Simulation summary

* Mg3BiN (space group C2/m): r2SCAN distance to the convex hull 129 meV/atom, E_coh per atom 2.95 eV per atom, N(EF) 0.19 per eV per atom, band-structure Sommerfeld coefficient γ_band 2.25 mJ/(mol K²), mass density 5.06 g/cm^3, formation enthalpy with spin-orbit coupling -0.492 eV per atom
* V4MoMn5 (space group P4/mmm, tetragonal): r2SCAN distance to the convex hull 52 meV/atom, E_coh per atom 4.18 eV per atom, N(EF) 0.71 per eV per atom, band-structure Sommerfeld coefficient γ_band 16.7 mJ/(mol K²), mass density 7.14 g/cm^3
* Ti2Cu2Zn (space group Cmmm, orthorhombic): r2SCAN distance to the convex hull 45 meV/atom, E_coh per atom 3.87 eV per atom, N(EF) 0.63 per eV per atom, band-structure Sommerfeld coefficient γ_band 7.40 mJ/(mol K²), mass density 6.92 g/cm^3
* Eu11Cd6Sb12 (space group C2/m, monoclinic): r2SCAN+rVV10 distance to the convex hull 0.0 meV/atom, E_coh per atom 3.32 eV per atom, N(EF) 0.16 per eV per atom, band-structure Sommerfeld coefficient γ_band 11.0 mJ/(mol K²), mass density 7.23 g/cm^3, formation enthalpy with spin-orbit coupling -0.979 eV per atom
* Co2ZnSi (space group Fm-3m, cubic): r2SCAN distance to the convex hull 31 meV/atom, E_coh per atom 4.14 eV per atom, N(EF) 0.30 per eV per atom, band-structure Sommerfeld coefficient γ_band 2.84 mJ/(mol K²), mass density 8.11 g/cm^3
* Mg3Ru2PtSn3 (space group P-62m, hexagonal): r2SCAN distance to the convex hull 80 meV/atom, E_coh per atom 3.99 eV per atom, N(EF) 0.42 per eV per atom, band-structure Sommerfeld coefficient γ_band 8.82 mJ/(mol K²), mass density 8.60 g/cm^3, formation enthalpy with spin-orbit coupling -0.298 eV per atom
* YZrIn2 (space group P4/mmm, tetragonal): r2SCAN distance to the convex hull 38 meV/atom, E_coh per atom 4.14 eV per atom, N(EF) 0.65 per eV per atom, band-structure Sommerfeld coefficient γ_band 6.08 mJ/(mol K²), mass density 7.12 g/cm^3
* epsilon-diiron nitride (Fe2N): r2SCAN distance to the convex hull 108 meV/atom, E_coh per atom 4.71 eV per atom, N(EF) 0.47 per eV per atom, band-structure Sommerfeld coefficient γ_band 3.33 mJ/(mol K²), mass density 6.90 g/cm^3 [measured: Fe2N (phase not stated): density 7.08 g/cm³ (X-ray density)]
* ordered Hf0.5Ti1.5Zn (space group P4/mmm, tetragonal): r2SCAN distance to the convex hull 53 meV/atom, E_coh per atom 4.03 eV per atom, N(EF) 0.82 per eV per atom, band-structure Sommerfeld coefficient γ_band 5.82 mJ/(mol K²), mass density 7.40 g/cm^3, formation enthalpy with spin-orbit coupling -0.136 eV per atom
* Cu2Al (space group P-3m1, trigonal): r2SCAN distance to the convex hull 18 meV/atom, E_coh per atom 4.01 eV per atom, N(EF) 0.23 per eV per atom, band-structure Sommerfeld coefficient γ_band 1.59 mJ/(mol K²), mass density 6.92 g/cm^3
* VTc2Se4 (space group P1, triclinic): r2SCAN distance to the convex hull 0.0 meV/atom, E_coh per atom 4.63 eV per atom, N(EF) 0.08 per eV per atom, band-structure Sommerfeld coefficient γ_band 1.33 mJ/(mol K²), mass density 6.33 g/cm^3
* Mo13Mn3 (space group Amm2, orthorhombic): r2SCAN distance to the convex hull 72 meV/atom, E_coh per atom 5.11 eV per atom, N(EF) 0.68 per eV per atom, band-structure Sommerfeld coefficient γ_band 25.6 mJ/(mol K²), mass density 9.58 g/cm^3
* W2CoB2 (space group Immm, orthorhombic): r2SCAN distance to the convex hull 0.0 meV/atom, E_coh per atom 7.03 eV per atom, N(EF) 0.47 per eV per atom, band-structure Sommerfeld coefficient γ_band 5.55 mJ/(mol K²), mass density 14.65 g/cm^3, formation enthalpy with spin-orbit coupling -0.410 eV per atom
* HfZr2PtAu2Al3 (space group Amm2, orthorhombic): r2SCAN distance to the convex hull 0.0 meV/atom, E_coh per atom 5.43 eV per atom, N(EF) 0.31 per eV per atom, band-structure Sommerfeld coefficient γ_band 6.57 mJ/(mol K²), mass density 10.51 g/cm^3, formation enthalpy with spin-orbit coupling -0.907 eV per atom
* MgAu2 (space group Cmcm, orthorhombic): r2SCAN distance to the convex hull 5 meV/atom, E_coh per atom 3.32 eV per atom, N(EF) 0.28 per eV per atom, band-structure Sommerfeld coefficient γ_band 2.01 mJ/(mol K²), mass density 13.24 g/cm^3, formation enthalpy with spin-orbit coupling -0.473 eV per atom
* BaPd2P4 (space group I4/mmm, tetragonal): r2SCAN distance to the convex hull 21 meV/atom, E_coh per atom 4.16 eV per atom, N(EF) 0.24 per eV per atom, band-structure Sommerfeld coefficient γ_band 3.92 mJ/(mol K²), mass density 5.64 g/cm^3
* V4ZnInC2 (space group P-6m2, hexagonal): r2SCAN distance to the convex hull 9 meV/atom, E_coh per atom 5.15 eV per atom, N(EF) 0.46 per eV per atom, band-structure Sommerfeld coefficient γ_band 8.72 mJ/(mol K²), mass density 6.76 g/cm^3
* Gd4Ni13C4 (space group Cmmm, orthorhombic): r2SCAN distance to the convex hull 10 meV/atom, E_coh per atom 5.40 eV per atom, N(EF) 0.40 per eV per atom, band-structure Sommerfeld coefficient γ_band 19.7 mJ/(mol K²), mass density 8.87 g/cm^3
* ZrZn2Ge (space group P4/mmm, tetragonal): r2SCAN distance to the convex hull 42 meV/atom, E_coh per atom 3.54 eV per atom, N(EF) 0.28 per eV per atom, band-structure Sommerfeld coefficient γ_band 2.68 mJ/(mol K²), mass density 7.46 g/cm^3
* LaPd4Zn8 (space group I4/mmm, tetragonal): r2SCAN distance to the convex hull 67 meV/atom, E_coh per atom 2.93 eV per atom, N(EF) 0.47 per eV per atom, band-structure Sommerfeld coefficient γ_band 14.4 mJ/(mol K²), mass density 8.61 g/cm^3
* ordered Ba0.2Sr0.8In (space group P4/mmm, tetragonal): r2SCAN distance to the convex hull 28 meV/atom, E_coh per atom 2.66 eV per atom, N(EF) 0.24 per eV per atom, band-structure Sommerfeld coefficient γ_band 1.12 mJ/(mol K²), mass density 5.07 g/cm^3
* Ir2FeGa (space group P4/mmm, tetragonal): r2SCAN distance to the convex hull 22 meV/atom, E_coh per atom 5.77 eV per atom, N(EF) 0.27 per eV per atom, band-structure Sommerfeld coefficient γ_band 2.56 mJ/(mol K²), mass density 15.48 g/cm^3, formation enthalpy with spin-orbit coupling -0.306 eV per atom
* Zr4Mo2C3P3 (space group C2/c, monoclinic): r2SCAN distance to the convex hull 54 meV/atom, E_coh per atom 6.53 eV per atom, N(EF) 0.29 per eV per atom, band-structure Sommerfeld coefficient γ_band 8.2 mJ/(mol K²), mass density 6.53 g/cm^3
* Co2NiPdN (space group P4/mmm, tetragonal): r2SCAN distance to the convex hull 14 meV/atom, E_coh per atom 4.61 eV per atom, N(EF) 0.68 per eV per atom, band-structure Sommerfeld coefficient γ_band 8.05 mJ/(mol K²), mass density 9.08 g/cm^3
* Ba2Pt3ZnSn4 (space group P-4m2, tetragonal): r2SCAN distance to the convex hull 16 meV/atom, E_coh per atom 4.33 eV per atom, N(EF) 0.45 per eV per atom, band-structure Sommerfeld coefficient γ_band 10.5 mJ/(mol K²), mass density 9.52 g/cm^3, formation enthalpy with spin-orbit coupling -0.749 eV per atom
* TiV2Te6 (space group P-1): r2SCAN+rVV10 distance to the convex hull 69 meV/atom, E_coh per atom 3.88 eV per atom, N(EF) 0.32 per eV per atom, band-structure Sommerfeld coefficient γ_band 6.75 mJ/(mol K²), mass density 6.23 g/cm^3, formation enthalpy with spin-orbit coupling -0.570 eV per atom
* Mg2NiCu3 (space group R-3m): r2SCAN distance to the convex hull 0.0 meV/atom, E_coh per atom 3.43 eV per atom, N(EF) 0.33 per eV per atom, band-structure Sommerfeld coefficient γ_band 4.62 mJ/(mol K²), mass density 6.02 g/cm^3
* ordered Ta0.5Nb0.5Mo (space group Fm-3m, cubic): r2SCAN distance to the convex hull 3 meV/atom, E_coh per atom 6.58 eV per atom, N(EF) 0.54 per eV per atom, band-structure Sommerfeld coefficient γ_band 2.54 mJ/(mol K²), mass density 11.61 g/cm^3, formation enthalpy with spin-orbit coupling -0.166 eV per atom
* La2Ni4PdGa3 (space group P-4m2, tetragonal): r2SCAN distance to the convex hull 69 meV/atom, E_coh per atom 4.43 eV per atom, N(EF) 0.67 per eV per atom, band-structure Sommerfeld coefficient γ_band 15.9 mJ/(mol K²), mass density 7.95 g/cm^3
* Y3MgNi14 (space group R3m, rhombohedral): r2SCAN distance to the convex hull 3 meV/atom, E_coh per atom 4.70 eV per atom, N(EF) 0.79 per eV per atom, band-structure Sommerfeld coefficient γ_band 33.7 mJ/(mol K²), mass density 7.63 g/cm^3
* Pt5GaSn (space group P4/mmm): r2SCAN distance to the convex hull 50 meV/atom, E_coh per atom 5.35 eV per atom, N(EF) 0.45 per eV per atom, band-structure Sommerfeld coefficient γ_band 7.42 mJ/(mol K²), mass density 16.85 g/cm^3, formation enthalpy with spin-orbit coupling -0.379 eV per atom
* Zr3Ni6Si2 (space group Im-3m): r2SCAN distance to the convex hull 10 meV/atom, E_coh per atom 5.64 eV per atom, N(EF) 0.78 per eV per atom, band-structure Sommerfeld coefficient γ_band 20.2 mJ/(mol K²), mass density 7.55 g/cm^3